Q: What does DFT (r2SCAN) give for Mn2Fe (space group I4/mmm)?
A: The volume-specific absorption cross-section σ$_{abs}$/V of a small sphere in H₂O (400–700 nm) is 16 μm²/μm³ and the volume-specific absorption cross-section σ$_{abs}$/V of a small sphere in H₂O (700–1350 nm) is 3.7 μm²/μm³.

Q: What does DFT (r2SCAN) give for Au$_2$Pd$_2$Ti (space group C2/m)?
A: The volume-specific absorption cross-section σ$_{abs}$/V of a small sphere in H₂O (400–700 nm) is 8.4 μm²/μm³ and the volume-specific absorption cross-section σ$_{abs}$/V of a small sphere in H₂O (700–1350 nm) is 3.5 μm²/μm³.

Task: estimate the r2SCAN+rVV10 result for SnInCa$_4$P$_2$ (space group Amm2).
Answer: volume-specific absorption cross-section σ$_{abs}$/V of a small sphere in H₂O (400–700 nm) 19 μm²/μm³ and volume-specific absorption cross-section σ$_{abs}$/V of a small sphere in H₂O (700–1350 nm) 8.6 μm²/μm³

Q: What does DFT (r2SCAN) give for BiHf$_4$SbAs$_2$ (space group P$\bar{6}$m2)?
A: The volume-specific absorption cross-section σ$_{abs}$/V of a small sphere in H₂O (400–700 nm) is 12 μm²/μm³ and the volume-specific absorption cross-section σ$_{abs}$/V of a small sphere in H₂O (700–1350 nm) is 6.0 μm²/μm³.

Q: What does DFT (r2SCAN) give for Sc6Mo7 (space group R-3m)?
A: The volume-specific absorption cross-section σ$_{abs}$/V of a small sphere in H₂O (400–700 nm) is 14 μm²/μm³ and the volume-specific absorption cross-section σ$_{abs}$/V of a small sphere in H₂O (700–1350 nm) is 3.9 μm²/μm³.

Q: What does DFT (r2SCAN) give for Cr$_3$V$_2$ (space group I4/mmm)?
A: The volume-specific absorption cross-section σ$_{abs}$/V of a small sphere in H₂O (400–700 nm) is 6.8 μm²/μm³ and the volume-specific absorption cross-section σ$_{abs}$/V of a small sphere in H₂O (700–1350 nm) is 5.8 μm²/μm³.

Task: estimate the DFT (r2SCAN) result for Al$_4$InZn$_3$Ca$_2$ (space group P$\bar{4}$m2).
Answer: volume-specific absorption cross-section σ$_{abs}$/V of a small sphere in H₂O (400–700 nm) 10 μm²/μm³ and volume-specific absorption cross-section σ$_{abs}$/V of a small sphere in H₂O (700–1350 nm) 5.4 μm²/μm³

Task: estimate the DFT (r2SCAN) result for In$_2$Ba$_3$Si$_3$ (space group Cmcm).
Answer: volume-specific absorption cross-section σ$_{abs}$/V of a small sphere in H₂O (400–700 nm) 10 μm²/μm³ and volume-specific absorption cross-section σ$_{abs}$/V of a small sphere in H₂O (700–1350 nm) 3.6 μm²/μm³

Q: What does DFT (r2SCAN) give for La3Ni2Si3 (space group Cmcm)?
A: The volume-specific absorption cross-section σ$_{abs}$/V of a small sphere in H₂O (400–700 nm) is 16 μm²/μm³ and the volume-specific absorption cross-section σ$_{abs}$/V of a small sphere in H₂O (700–1350 nm) is 6.4 μm²/μm³.

Task: estimate the DFT (r2SCAN) result for Mg5Ag2 (space group C2/c).
Answer: volume-specific absorption cross-section σ$_{abs}$/V of a small sphere in H₂O (400–700 nm) 8.3 μm²/μm³ and volume-specific absorption cross-section σ$_{abs}$/V of a small sphere in H₂O (700–1350 nm) 2.6 μm²/μm³

Task: estimate the DFT (r2SCAN) result for PtNiZr$_2$ (space group Amm2).
Answer: volume-specific absorption cross-section σ$_{abs}$/V of a small sphere in H₂O (400–700 nm) 14 μm²/μm³ and volume-specific absorption cross-section σ$_{abs}$/V of a small sphere in H₂O (700–1350 nm) 5.1 μm²/μm³

Task: estimate the r2SCAN+rVV10 result for Ba$_4$AsI$_2$Cl (space group P2/m).
Answer: volume-specific absorption cross-section σ$_{abs}$/V of a small sphere in H₂O (400–700 nm) 11 μm²/μm³ and volume-specific absorption cross-section σ$_{abs}$/V of a small sphere in H₂O (700–1350 nm) 32 μm²/μm³

Q: What does r2SCAN+U give for Cr$_2$MnBiO$_8$ (space group Cmmm)?
A: The volume-specific absorption cross-section σ$_{abs}$/V of a small sphere in H₂O (400–700 nm) is 6.5 μm²/μm³ and the volume-specific absorption cross-section σ$_{abs}$/V of a small sphere in H₂O (700–1350 nm) is 2.8 μm²/μm³.

Task: estimate the DFT (r2SCAN) result for Sm2Al3Ge4 (space group Cmce).
Answer: volume-specific absorption cross-section σ$_{abs}$/V of a small sphere in H₂O (400–700 nm) 9.3 μm²/μm³ and volume-specific absorption cross-section σ$_{abs}$/V of a small sphere in H₂O (700–1350 nm) 3.0 μm²/μm³

Q: What does DFT (r2SCAN) give for Cr$_5$Mo$_3$ (space group Cmmm)?
A: The volume-specific absorption cross-section σ$_{abs}$/V of a small sphere in H₂O (400–700 nm) is 6.8 μm²/μm³ and the volume-specific absorption cross-section σ$_{abs}$/V of a small sphere in H₂O (700–1350 nm) is 2.5 μm²/μm³.

Task: estimate the DFT (r2SCAN) result for Sn$_2$IrCa$_2$ (space group C2/m).
Answer: volume-specific absorption cross-section σ$_{abs}$/V of a small sphere in H₂O (400–700 nm) 20 μm²/μm³ and volume-specific absorption cross-section σ$_{abs}$/V of a small sphere in H₂O (700–1350 nm) 8.1 μm²/μm³